According to r2SCAN meta-GGA, VMn2Fe (space group F-43m, #216) has an elastic constant (C11) of 92.7 GPa, an elastic constant (C12) of 71.8 GPa and an elastic constant (C44) of 78.6 GPa.